First-principles data

- monoclinic Cd3O2S (Cc), V_Cd center, 4a (0.06, 0.23, 0.51): DFT-HSE06 (remark: further charges may be stable) ε(1+/0) − Ev 1.13 eV, Ec − ε(1+/0) 0.01 eV